compound & symmetry & theory & result \\
\hline
Mo2ErSbO9 & C2/c & r2SCAN meta-GGA & shear modulus 31.4 GPa; Young's modulus of elasticity 79.4 GPa; transverse contraction ratio 0.26; D_calc 5.22 g/cm^3; bulk modulus under hydrostatic loading 54.1 GPa; universal anisotropy 0.39 \\
3R-FeAgO2 & - & r2SCAN+U+rVV10 & shear modulus 39 GPa; Young's modulus of elasticity 109 GPa \\
InAuSr3 & C2/m & r2SCAN meta-GGA & shear modulus 11.7 GPa; Young's modulus of elasticity 30.5 GPa; transverse contraction ratio 0.30; D_calc 5.19 g/cm^3; bulk modulus under hydrostatic loading 25.6 GPa; universal anisotropy 1.0 \\
Zr3Ni8Zn & R3m & r2SCAN meta-GGA & shear modulus 78.0 GPa; Young's modulus of elasticity 205 GPa; transverse contraction ratio 0.31; D_calc 8.47 g/cm^3; bulk modulus under hydrostatic loading 182 GPa; universal anisotropy 0.17 \\
Zn7Mg2Ca3 & R-3m & r2SCAN meta-GGA & shear modulus 32.8 GPa; Young's modulus of elasticity 81.4 GPa; transverse contraction ratio 0.24; D_calc 4.40 g/cm^3; bulk modulus under hydrostatic loading 52.4 GPa; universal anisotropy 0.16 \\
Cu4MgCa2Si3 & P-4m2 & r2SCAN meta-GGA & shear modulus 43.2 GPa; Young's modulus of elasticity 111 GPa; transverse contraction ratio 0.29; D_calc 4.37 g/cm^3; bulk modulus under hydrostatic loading 86.8 GPa; universal anisotropy 0.29 \\
Sn2AlAuBa & I4mm & r2SCAN meta-GGA & shear modulus 27.6 GPa; Young's modulus of elasticity 71.7 GPa; transverse contraction ratio 0.30; D_calc 7.55 g/cm^3; bulk modulus under hydrostatic loading 59.3 GPa; universal anisotropy 0.73 \\
AgPt9Mn2 & P4/mmm & r2SCAN meta-GGA & shear modulus 76.3 GPa; Young's modulus of elasticity 205 GPa; transverse contraction ratio 0.35; D_calc 18 g/cm^3; bulk modulus under hydrostatic loading 223 GPa; universal anisotropy 0.46 \\
Sr4TeSe3 & P2/c & r2SCAN+rVV10 & shear modulus 28.5 GPa; Young's modulus of elasticity 70.3 GPa; transverse contraction ratio 0.23; D_calc 4.63 g/cm^3; bulk modulus under hydrostatic loading 43.7 GPa; universal anisotropy 0.74 \\
PaSiSe & Immm & r2SCAN meta-GGA & shear modulus 30 GPa; Young's modulus of elasticity 78 GPa \\
Ga2In5Y4 & P2/m & r2SCAN meta-GGA & shear modulus 26.8 GPa; Young's modulus of elasticity 70.1 GPa; transverse contraction ratio 0.31; D_calc 6.51 g/cm^3; bulk modulus under hydrostatic loading 56.9 GPa; universal anisotropy 6.0 \\
NiTi4Si & P4/mcc & r2SCAN meta-GGA & shear modulus 53 GPa \\